DFT results

formula & symmetry & system & theory & remark & result \\
\hline
anhydrite (anhydrous calcium sulfate) & Cmcm & nitrogen substituting for oxygen, Wyckoff position 8g (0.17, 0.51, 0.25) & r2SCAN with HSE06 band edges & further charges may be stable & unpaired electrons (charge 0) 1; unpaired electrons (charge -1) 0.00 \\
monoclinic HfZrS$_6$ & Pm & - & r2SCAN and r2SCAN+rVV10 & signs depend on the cell's orientation & Pockels coefficient (r23) 0.05 pm/V; Pockels coefficient (r51) 0.04 pm/V; Pockels coefficient (r21) -0.01 pm/V; Pockels coefficient (r62) 0.00 pm/V \\
ErB2C2 & P4/mbm & - & r²SCAN & without LO-TO splitting & highest zone-center phonon frequency 1355 cm⁻¹ \\
Ru3Os & P63/mmc & - & PBEsol & - & volume 13.4 Å³ per atom \\
orthorhombic CaPtCd$_2$ & Pnma & - & r²SCAN & - & unscreened plasma energy of free electrons 3.90 eV; least unscreened plasma energy over polarisations 3.55 eV; lowest plasmon 8.42 eV; plasmonic quality −ε1/ε2 at 633 nm 0.60; sunlight absorbed by an opaque piece 35 %; daylight through a 10 nm film 38 % \\
GdPaRu2 & P4/mmm & - & r²SCAN & - & plasma frequency 4.04 eV; rms Fermi velocity 4.03 ×10⁵ m/s; resistivity times mean free path 13.8 ×10⁻¹⁶ Ω m²; lowest plasma frequency 3.60 eV; highest plasma frequency 4.24 eV; resistivity times mean free path along best axis 12.2 ×10⁻¹⁶ Ω m² \\
orthorhombic NiCdGa & Amm2 & - & r²SCAN & - & formation energy -0.13 eV per atom \\
tavorite-type LiMn(PO$_4$)F & - & - & r2SCAN+U & - & energy above hull 6 meV/atom; density 3.39 g/cm³ \\
trigonal KLiPdF$_6$ & P312 & - & r2SCAN + spin-orbit coupling & - & valence spin splitting 65 meV; conduction spin splitting 6 meV \\
orthorhombic Ca$_2$LaRu$_2$O$_7$ (1 0 0) & Cmc2$_1$ & - & RPBE & - & adsorption energy of H by RPBE -0.24 eV; adsorption energy of OH by RPBE -0.26 eV; adsorption energy of H less that of OH by RPBE 0.02 eV \\
monoclinic Cu$_6$TeSe$_2$ & C2/c & - & r²SCAN & - & mean Bader basin volume (Cu) 13.4 Å³; mean Bader basin volume (Te) 29.4 Å³; mean Bader basin volume (Se) 23.8 Å³ \\
Tl2CuI2F2 & P-1 & - & r2SCAN+rVV10 & - & energy above hull 24 meV/atom; cohesive energy 3.13 eV/atom; density 7.07 g/cm³; formation energy with spin-orbit coupling -1.144 eV/atom \\
orthorhombic Cs$_3$AgF$_4$ (1 0 0) & Immm & 4.0-Å-thick slab & r2SCAN+rVV10 & - & surface electron affinity 0.55 eV \\
UCu2Rb2S4 & C2/m & - & r²SCAN & - & theoretical least direct gap 0.65 eV \\
K3OI & Pm-3m & O vacancy & r2SCAN+rVV10 with HSE06 band edges & further charges may be stable & zero phonon line (electron capture at charge +2) 1.78 eV; relaxation energy (electron capture at charge +2) 0.49 eV; mean phonon energy (electron capture at charge +2) 31 meV; lower bound on the Huang Rhys factor (electron capture at charge +2) 15.5; classical barrier to nonradiative capture (electron capture at charge +2) 0.86 eV; emission peak if radiative (electron capture at charge +2) 1.29 eV \\
tetragonal Cu$_3$In$_3$SiSe$_8$ & P-4 & - & r2SCAN+rVV10 & - & energy above hull 6 meV/atom; cohesive energy 3.64 eV/atom; density 5.44 g/cm³ \\
monoclinic CdBiO$_2$F & P2$_1$/m & - & rev-vdW-DF2 & - & mean electron effective mass 0.98 electron masses \\
Ba2AuO4 & I4/mmm & - & PBEsol with the coupling to phonons & - & Sommerfeld coefficient γ 2.05 mJ/(mol K²) \\
SrTiAsF & P4/nmm & - & r²SCAN & - & mean Bader charge (Sr) 1.60 e; mean Bader charge (Ti) 1.11 e; mean Bader charge (As) -1.84 e; mean Bader charge (F) -0.87 e \\
Ag4In5Ga2 & P-1 & - & r²SCAN & - & electrons per atom (filled shells, Ga 4s) 1.3; band centre from the Fermi level (filled shells, Ga 4s) -5.79 eV; electrons per atom (filled shells, Ga 4p) 2.1; band centre from the Fermi level (filled shells, Ga 4p) -3.65 eV \\
tetragonal Y$_2$MgMnC & P4/mmm & - & r²SCAN & - & reflectance (450 nm) 43 %; reflectance (550 nm) 41 %; reflectance (633 nm) 41 %; reflectance (650 nm) 41 % \\
orthorhombic Mg$_2$CdZn$_2$Se$_5$ & Imm2 & - & r2SCAN+rVV10 and r2SCAN & - & strongest infrared line 283 cm-1; strongest infrared line's intensity 363 km/mol; total infrared intensity 2169 km/mol; highest polar longitudinal frequency 327 cm-1 \\
monoclinic BaSiP$_2$ & C2/c & - & r2SCAN+rVV10 & - & volume 24.5 Å³ per atom \\
hexagonal RbBrCl$_2$ & P6$_3$/mmc & - & HSE06 & - & theoretical widest gap near the Fermi level 3.813 eV; theoretical gap between filled and empty levels 3.813 eV \\
tetragonal Pd$_2$AuSn & P4/mmm & - & PBEsol & without LO-TO splitting & highest zone-center phonon frequency 177 cm⁻¹ \\
monoclinic Sr$_2$CuIn$_3$ & Cm & - & HISS & - & volume 27.8 Å³ per atom \\
tetragonal TiGeO$_4$ & I-4m2 & biaxial ε$_∥$ = -2.4%, (001) plane & PET-OMAD-S+D3(BJ) (machine-learned potential) & - & volume 10.7 Å³ per atom \\
tetragonal Sc$_2$RuBi & P4/mmm & - & r²SCAN & - & electrons per atom (filled shells, Sc 3d) 1.8; band centre from the Fermi level (filled shells, Sc 3d) -2.24 eV; electrons per atom (filled shells, Ru 4d) 7.5; band centre from the Fermi level (filled shells, Ru 4d) -2.32 eV; electrons per atom (filled shells, Bi 6s) 1.8; band centre from the Fermi level (filled shells, Bi 6s) -11.43 eV \\
rhombohedral LiLa$_2$FeO$_6$ & R-3 & biaxial ε$_∥$ = -2%, (11-20) plane & HSE06 & not the ground state & net magnetic moment 0.30 μB per atom \\
tetragonal Rh$_5$Ni$_3$ & I-4m2 & - & MACE-MPA-0 (machine-learned potential) & - & bulk modulus 238 GPa \\
InAlS3 & Cmc21 & sheet, 1 layer & HSE06+D3 & - & cleavage energy 0.21 J/m² \\
P-3m1 Ag2F(10-10) on Pnma BeAl2O4(100) & - & - & r2SCAN+rVV10 with HSE06 band edges & this method failed a lab check: a barrier's change between two metals on one substrate & electron barrier 6.12 eV; hole barrier 2.29 eV \\